Ge2STe (Cm) by PET-MAD-S 1.6 (machine-learned potential) (remark: doubtful: it relaxed to a cell whose proportions differ from the given one's by over 8%) → unit cell volume (8 atoms) 199.4 Å³
NaLiMgS₂ (#156) by vdW-DF2 → unit cell volume (5 atoms) 104.0 Å³
Hf2Mo2C3 (C2/m) by r2SCAN → unit cell volume 178.1 Å³, number of formula units Z 2
Ir₄Si₃ (#164) by r2SCAN → unit cell volume 206.5 Å³, number of atoms in the cell 14, volume per atom 14.75 Å³
BaSrYTaO₆ (#216) by PBE → unit cell volume (Z = 4) 607.3 Å³
LiCrTcO₄ (#36) by r2SCAN+U → unit cell volume (56 atoms) 572.9 Å³
Li₃MoO₄(OH) (#2) by r2SCAN → unit cell volume (Z = 2) 181.6 Å³
LiF (#221) by PBE → unit cell volume 16.66 Å³, number of atoms in the cell 2, volume per atom 8.331 Å³
Rb2SnP2 (Ibam) by r2SCAN+rVV10 → unit cell volume 670.2 Å³, number of formula units Z 4, volume per atom 33.51 Å³
LiLaTi2O6 (R32) by r2SCAN → unit cell volume (hexagonal axes) 336.9 Å³, number of atoms in the cell 30, volume per atom 11.23 Å³
MoSTe (#8) by r2SCAN+rVV10 → unit cell volume 400.2 Å³, number of formula units Z 6
PbPr₂I₂ (#166) by r2SCAN+rVV10 → unit cell volume (hexagonal axes) 582.2 Å³, number of atoms in the cell 15
NaRhS₂ (#164) by SevenNet-l3i5 (machine-learned potential) → unit cell volume 72.78 Å³, number of formula units Z 1, volume per atom 18.20 Å³
Sb (#12) by LDA → unit cell volume 117.5 Å³, number of atoms in the cell 4
Lu2MgSiO6 (P21/c) by r2SCAN → unit cell volume 201.2 Å³, number of formula units Z 2
PuGe (Pnma) by PBEsol → unit cell volume 176.6 Å³, number of atoms in the cell 8